Simulation summary

With r2SCAN+D3(BJ)-ATM, we obtain for the CaHgO2(11-20) surface in P63/mmc (5.3 Å thick) a surface electron affinity χ of 2.11 eV. With r2SCAN+rVV10, we obtain for the Tm(NO3)3(100) surface in P21/c (outermost layer O, subsurface O and N, from the bulk band edges) (remark: 4f levels left out) a surface electron affinity χ of 4.73 eV. Calculations on the (01-12) surface of TlYTe2 in R-3m (ending in Te over TlY, from the bulk band edges) with HSE06 hybrid DFT yield a surface electron affinity χ of 3.93 eV. With r2SCAN meta-GGA, we obtain for the ZnAl2SeS3(001) surface in P1 (outermost layer half a plane of Al, subsurface Se, from the bulk band edges) a surface electron affinity χ of 3.51 eV. With HISS, we obtain for a (11-20) film of SrCuAs (about 8 Å thick (on the ordered crystal's own axes), with Sb for the outermost As) an electron affinity χ of 3.12 eV. With HSE06 hybrid DFT, we obtain for the C6H12N2NiO6(100) surface in P21 (outermost layer H (out of CH2), subsurface half a plane of H, OH (out of COH), C (out of COH), half a plane of H, CH (out of CH2), C, H and N, from the bulk band edges) a surface electron affinity χ of 1.93 eV. Calculations on the SeS2(100) surface in P1 (outermost layer S, subsurface 2 Se, from the bulk band edges) with r2SCAN+rVV10 yield a surface electron affinity χ of 4.04 eV.